{"compound": "intermetallic HfReOs", "space_group": "Cmcm", "method": "DFT-PBE", "magnetic moment per formula unit [μB]": 0.00}
{"compound": "FeGe2", "space_group": "I4/mcm", "method": "DFT-r2SCAN", "magnetic moment per formula unit [μB]": 0.00}
{"compound": "intermetallic ScZrCoNi", "space_group": "F-43m", "method": "DFT-PBE", "magnetic moment per formula unit [μB]": 0.30}
{"compound": "CaCl2F8", "space_group": "P4/nbm", "method": "DFT-r2SCAN", "magnetic moment per formula unit [μB]": 0.00}
{"compound": "Ti8MoSb2", "space_group": "Immm", "method": "DFT-r2SCAN", "magnetic moment per formula unit [μB]": 0.00}
{"compound": "Mn3Ga", "space_group": "P21/m", "method": "DFT-r2SCAN", "remark": "doubtful: the run may have ended in a false, metastable or unconverged electronic or spin state", "magnetic moment per formula unit [μB]": 0.00}
{"compound": "intermetallic Mg2Ru5Sn3", "space_group": "P4/mmm", "method": "DFT-r2SCAN", "remark": "the magnetic order is undecided", "magnetic moment per formula unit [μB]": 0.71}
{"compound": "KMn2H5 (potassium manganese hydride)", "space_group": "P-62m", "method": "DFT-r2SCAN", "magnetic moment per formula unit [μB]": 0.00}